First-principles data

AgSCO3F3 (R-3), sheet, 1 layer | rev-vdW-DF2 | cleavage energy Ecl: 0.10 J/m^2
Pt2Te3 (R-3c) | r2SCAN+rVV10 | EFG Vzz (Te): -24.8 ×10²¹ V/m² | Te-site field-gradient asymmetry parameter: 0.02
α-Mg2V2O7 (P21/c), F on O's site, site 4e at 0.32 0.63 0.65 | r2SCAN with HSE06 band edges (remark: further charges may be stable) | donor level (1+/0) above Ev: 2.74 eV | donor level (1+/0) below Ec: 2.05 eV
niobium metal (111) (Fd-3m), 15.4 Å slab | hybrid DFT (HSE06) | vacuum work function: 4.14 eV [experiment: Nb (bcc, Im-3m): work function 4.36 eV (single crystal, (111) face)]
ZrPd5Ag2 (I4/mmm), neutral palladium-on-silver antisite defect (PdAg), relative to the pure elements, supercell of 32 atoms | DFT-PBEsol | formation energy E_f: -0.11 eV
ZnCd3S4 (I-42m) | DSH | theoretical bandgap energy: 2.82 eV
PdAuAgIn (I-4m2), (100) surface, 6.2 Å film | DFT (r2SCAN) | theoretical bandgap energy: 0.00 eV
CuPt-ordered GaAlAs2 (R3m), C on As's site, site 3a at 0 0 0.12 | hybrid DFT (HSE06) | acceptor level (0/1-) above Ev: 0.04 eV | acceptor level (0/1-) below Ec: 1.67 eV
Ba6CoNi2Ge3 (Cm) | HSEsol (remark: doubtful) | volume per atom: 36.2 Å³ per atom
Ta2VO6 (P42/mnm), Mn substituting for V, 1 in 4 | DFT-PBEsol (remark: not the ground state) | substitution energy E_sub: 1.06 eV
PdCuAl2 (P4/mmm) | DFT (r2SCAN) | energy width ΔE of the hyperbolic window: 0.00 eV | average interband ε₂ between 800 and 2500 nm: 21
BaTiPt (101) (P4/nmm), 11.6 Å slab | DFT (r2SCAN) | vacuum work function: 3.07 eV
CuCoGaF6 (P-31c), T = 300 K | r2SCAN+U | κph: 1.5 W/m-K | lattice contribution to thermal conductivity in the isotopically pure limit: 1.5 W/m-K | κph with boundary scattering for 100 nm grains: 1.4 W/m-K | lattice thermal diffusivity (D_lat): 0.50 mm²/s | constant-volume volumetric heat capacity ρc_v: 2.97 MJ/(m³ K) | mode-heat-capacity-weighted average anharmonic linewidth as a percentage of frequency: 7.0
gallium(III) iodate (P6_3) | DFT (r2SCAN) | elastic shear modulus: 20 GPa | Young modulus: 52 GPa
MgHgSe2 (Cm), at 300 K | r2SCAN+rVV10 | phonon frequency below which 50% of the heat is carried for a grain size of 100 nm: 52 cm-1 | phonon frequency below which 90% of the heat is carried for a grain size of 100 nm: 187 cm-1
CsNaCuAs (P2_1/m) | r2SCAN+rVV10 | energy separation between the two highest valence bands: 0.03 eV
V4Cr2C3S3 (C2/c) | DFT (r2SCAN) | average Bader volume of V: 8.5 Å³ | average Bader volume of Cr: 8.5 Å³ | average Bader volume of C: 11.3 Å³ | average Bader volume of S: 17.6 Å³
Au3SnP7 (P21/m), Se on P's site, site 4f at 0.28 0.09 0.2 | hybrid DFT (HSE06) | donor level (1+/0) above Ev: 0.46 eV | donor level (1+/0) below Ec: 0.01 eV
Mn3NbO8 (P1), start: r²SCAN | G₀W₀@r2SCAN | G₀W₀(r²SCAN) bandgap: 1.20 eV | smallest same-spin direct gap from G0W0 on top of r²SCAN: 1.41 eV | spin splitting of the conduction band edge (r2SCAN+G0W0): 0.23 eV | spin splitting ΔE_VBM (G₀W₀/r²SCAN): 0.91 eV
Sc2Te (Pnma) | hybrid DFT (HSE06) | theoretical bandgap energy: 0.00 eV
Ni6Zn5In (Immm) | DFT (r2SCAN) | Drude plasma frequency: 6.01 eV | square root of the mean-square Fermi velocity: 7.48 ×10⁵ m/s | ρ0λ product: 10.7 ×10⁻¹⁶ Ω m² | lowest plasma frequency ωp: 5.14 eV | max. plasma freq.: 7.44 eV | product of resistivity and electron mean free path along the most favourable axis: 6.97 ×10⁻¹⁶ Ω m²
Nb6O13 (C2/m) | DFT (r2SCAN) | C11: 256 GPa | C12: 194 GPa | C13: 88.3 GPa | C22: 301 GPa | C23: 91.9 GPa | C33: 291 GPa
Ca2CuGeSi2 (Fmmm) | DFT (r2SCAN) | C44: 38.6 GPa | C55: 73.3 GPa | C66: 37.5 GPa
Li4TaNb3O12 (R3), fluorine-for-oxygen substitution (FO), site 9b, x/a = 0.01, y/b = 0.38, z/c = 0.47 | hybrid DFT (HSE06) (remark: further charges may be stable) | donor level (1+/0) above Ev: 4.31 eV | donor level (1+/0) below Ec: 0.79 eV